First-principles data

RbAgCeBr6 (rubidium silver cerium bromide) (P-31c, trigonal) | r2SCAN+rVV10 | energy offset between the first and second valence bands: 0.00 eV
Sc2ZnSe (scandium zinc selenide) (Cmcm, orthorhombic) | r²SCAN | Im ε_inter at ħω = 3 eV: 5.8 | Im ε_inter at ħω = 5 eV: 6.1
Ti3TaZn (C2/m) | r²SCAN | E_form: -0.04 eV per atom
intermetallic CaZnAl (Pnma, orthorhombic) | r²SCAN | principal EFG component V_zz at the Ca site: 1.00 ×10²¹ V/m² | EFG asymmetry (Ca): 0.44 | size of the Ca NMR quadrupolar coupling C_Q: 0.991 MHz | highest NQR transition frequency for Ca: 0.208 MHz | principal EFG component V_zz at the Zn site: 2.64 ×10²¹ V/m² | EFG asymmetry (Zn): 0.53
intermetallic V2MnRu (P4/mmm, tetragonal) | r²SCAN | shear elastic modulus: 97.8 GPa | elastic modulus (E): 235 GPa | ν: 0.20 | mass density: 8.03 g cm⁻³ | B: 133 GPa | universal anisotropy: 0.04
AlAsTe (Pca21) | r2SCAN shifted to the HSE06 gap | calculated absorption onset relative to the band gap: 1.06 eV | photon energy hν at the 10 per micron onset of direct absorption: 2.16 eV | direct absorption coefficient at 589 nm: 6.2 per μm | limiting efficiency of a 0.5-micrometre-thick solar cell based on the direct absorption spectrum: 8.3 %
BaOs4Sb12 (barium osmium antimonide) (Im-3, cubic), 121Sb Mössbauer spectrum | r²SCAN | chemical isomer shift of antimony with respect to InSb: -0.01 mm/s | signed quadrupole coupling constant (QCC) of Sb: 8.66 mm/s | principal EFG component V_zz at the Sb site: -19.7 ×10²¹ V/m² | EFG asymmetry (Sb): 0.48
ZnGeO3 (Pmma, orthorhombic) | HSE06 | calculated VBM–CBM gap: 2.96 eV
LiCa2RuO6 (lithium calcium ruthenium oxide) (P21/c, monoclinic) | r²SCAN | size of the Ca NMR quadrupolar coupling C_Q: 1.74 MHz | highest NQR transition frequency for Ca: 0.368 MHz | principal EFG component V_zz at the Ru site: 3.55 ×10²¹ V/m² | EFG asymmetry (Ru): 0.41 | size of the Ru NMR quadrupolar coupling C_Q: 39.4 MHz | highest NQR transition frequency for Ru: 11.5 MHz
intermetallic Ba5Ga2Al3Sn (P-6m2, hexagonal), neutral tin vacancy (V(Sn)), 44-atom supercell | r2SCAN+SOC (remark: doubtful) | D(E) averaged from about 0.4 eV below to about 0.4 eV above E_F: 0.344 states/eV per atom
intermetallic Ta2NiAl (P4mm, tetragonal) | r²SCAN | shear elastic modulus: 64.1 GPa | elastic modulus (E): 173 GPa | ν: 0.35 | mass density: 12.3 g cm⁻³ | B: 193 GPa | universal anisotropy: 1.2
Ca4Ti4O11 (calcium titanium oxide) (P1, triclinic) | r2SCAN+U | shear elastic modulus: 82 GPa | elastic modulus (E): 209 GPa
KTlAu2I4 (potassium thallium gold iodide) (I222, orthorhombic) | GAM (remark: doubtful) | conduction-band effective mass: 0.82 m0
SrCaMgAl3Si3P (Pm, monoclinic) | r²SCAN | shear elastic modulus: 48 GPa | elastic modulus (E): 116 GPa
Cs3Sn2I9 (cesium tin iodide) (P-3m1, trigonal) | r2SCAN+rVV10 | Drude plasma frequency: 0.47 eV | Fermi-surface rms average of v_F: 3.10 ×10⁵ m/s | product of resistivity and mean free path: 705 ×10⁻¹⁶ Ω m² | lowest plasma frequency ω_p: 0.20 eV | largest principal plasma frequency: 0.56 eV | product of resistivity and electron mean free path along the most favourable axis: 503 ×10⁻¹⁶ Ω m²
Ni3Te4 (nickel telluride) (R-3m, rhombohedral), at 5 GPa | PBEsol+DMFT | largest long-lived d-shell local moment in the paramagnetic state: 0.131 μB | maximum short-time (τ = 0) d-shell moment: 0.997 μB | m*/m_band: 1.273
SrAg5 (0001) on a TiSi2 (010) (Fddd) substrate | r2SCAN+rVV10 | work of separation per unit area: 1.97 J/m2 | shortest nearest-neighbour distance across the interface: 2.49 Å | Φ(SrAg5) − Φ(TiSi2): -0.131 eV
GaCrSnO6 (gallium chromium tin oxide) (P42nm, tetragonal), absolute temperature 300 K | r2SCAN+U | 50% thermal conductivity accumulation frequency: 87 cm^-1 | 90% thermal conductivity accumulation frequency: 230 cm^-1
CsH2AsO4 (Fdd2) | r²SCAN | Fröhlich coupling constant α for electrons: 3.56 | electron-polaron binding energy E_b: 168 meV | effective mass of the electron polaron: 1.1 m0 | hole Fröhlich coupling constant: 14.5 | average ħω_LO: 45 meV
La2RhAl7 (P-4m2) | r²SCAN | real relative permittivity (n² − k²) at 633 nm: -5.7 | imaginary part of the dielectric constant at a wavelength of 633 nm: 28
Ba4InNbO8 (Cmmm) | r²SCAN | ratio of bulk modulus to shear modulus: 2.09 | longitudinal speed of sound: 5.33 km s⁻¹ | v_t: 2.88 km s⁻¹ | Debye sound velocity v_D: 3.22 km s⁻¹ | T_Debye: 376 K | lower limit of lattice thermal conductivity: 0.95 W m-1 K-1
intermetallic SrZn2In5 (Immm, orthorhombic) | r²SCAN | reflectivity for light of wavelength 450 nm: 75 % | reflectivity for light of wavelength 550 nm: 77 % | reflectivity for light of wavelength 633 nm: 77 % | reflectivity for light of wavelength 650 nm: 77 %
CuO (copper oxide) (P42/mmc, tetragonal) | r²SCAN | pressure coefficient of the highest-frequency mode: 4.1 cm-1/GPa | mode Grüneisen parameter γ(ω_max): 1.07 | lowest mode Grüneisen constant from 50 cm-1 upwards: -0.07 | bulk modulus: 159 GPa
ordered Cd0.6Hg0.4S0.2Te0.8 (Imm2, orthorhombic) | Stillinger-Weber (force field) | lowest optical-branch frequency at the BZ center (negative for an imaginary mode): 36.69 cm^-1
intermetallic Er6Ni2Ga (Immm, orthorhombic) | r²SCAN | shear elastic modulus: 28.2 GPa | elastic modulus (E): 74.1 GPa | ν: 0.31 | mass density: 9.39 g cm⁻³ | B: 65.7 GPa | universal anisotropy: 0.19
ordered Sn0.25Ge0.75Se0.875Te0.125 (Pm, monoclinic), neutral antisite germanium on the tin sublattice (Ge(Sn)) (site 1 of 2), supercell size: 32 atoms, reference: pure elements | rev-vdW-DF2 (remark: doubtful: it includes the strain energy of another functional's geometry) | formation energy: 0.25 eV
Mn2IrPt5 (Pbam) | r²SCAN | Fermi-level density of states g(E_F) in the presence of SOC: 0.67 per eV per atom | atomisation energy per atom including spin-orbit effects: 5.25 eV per atom
ZrVP (P4/nmm) | r²SCAN | reflectivity for light of wavelength 450 nm: 54 % | reflectivity for light of wavelength 550 nm: 56 % | reflectivity for light of wavelength 633 nm: 55 % | reflectivity for light of wavelength 650 nm: 56 %
Y2Hf5O13 (yttrium hafnium oxide) (P1, triclinic) | HSE06 | calculated minimum direct band gap: 6.14 eV | calculated band gap with SOC: 6.09 eV
interface between Rh2Sb and β-Ga2O3 (-201) | r²SCAN | specific interfacial energy: 1.65 J/m2
C18H10Cl8CuF4N2S2 (P-1, triclinic) | r2SCAN+rVV10 | single-crystal elastic constant C44: 7.0 GPa | single-crystal elastic constant C55: 6.2 GPa | single-crystal elastic constant C66: 6.5 GPa | single-crystal elastic constant C14: 1.2 GPa | single-crystal elastic constant C15: 1.4 GPa | single-crystal elastic constant C16: 0.2 GPa
La2PtAs2 (lanthanum platinum arsenide) (P63/mmc, hexagonal), (0001) in-plane biaxial strain of +1.5% | r²SCAN | unit-cell edge length a: 4.441 Å | c-axis lattice parameter: 15.14 Å | mass density: 7.997 g cm⁻³ | average nearest-neighbor distance: 2.901 Å | minimum distance from La to its nearest neighbors: 3.126 Å | maximum distance from La to its first-shell neighbors: 3.250 Å